DFT results

FeSi [Pm-3m, No. 221] (double counting: fixed, bands: pbesol, kelvin: 600) was studied in PBEsol+DMFT at 600 K with a fixed double counting, where its magnetic ions' share of the states at the poorer edge of the gap by DMFT, taken as 0 if there is no gap or a wide band sets it equals 0.00 %.